DFT results

AMSET without the carriers' screening of phonons (r2SCAN's bands fitted to HSE06's, with spin-orbit coupling) gives Hg₂As₃P in C2, #5 a Seebeck coefficient with 10¹⁹ holes per cm³ at 600 K by AMSET of 360 μV/K and a rate at which polar phonons scatter holes in the pure crystal at 600 K of 83.9 per ps.